Simulation summary

TiFeRhAl (F-43m), absolute temperature 300 K
functional: r2SCAN
κL: 36 W/m·K
κL (isotopically pure): 39 W/m·K
κL at 100 nm grain size: 21 W/m·K
thermal diffusivity α (lattice only): 13 mm²/s
heat capacity at constant volume (Cv): 2.80 MJ/(m³ K)
heat-capacity-weighted phonon–phonon linewidth in per cent of frequency: 0.22